First-principles data

Au2AgGa (space group P4/mmm), on the lattice of Pd2AgGa by DFT (PBEsol) → (ρλ)_ab 7.864 10⁻¹⁶ Ω m², ρλ along the c-axis 9.249 10⁻¹⁶ Ω m²
YCuZnAl (space group R3m), on the lattice of CaCuZnAl by DFT (r2SCAN) → (ρλ)_ab 13.02 10⁻¹⁶ Ω m², ρλ along the c-axis 19.39 10⁻¹⁶ Ω m²
tetragonal Hf2TaC2N (space group I4mm) by DFT (PBEsol) → (ρλ)_ab 8.824 10⁻¹⁶ Ω m², ρλ along the c-axis 16.65 10⁻¹⁶ Ω m², ν (Hill average) 0.214, polycrystalline longitudinal sound velocity 6.361 km s⁻¹, transverse sound velocity v_t of the polycrystalline aggregate 3.836 km s⁻¹, Debye characteristic temperature from elastic data 559.2 K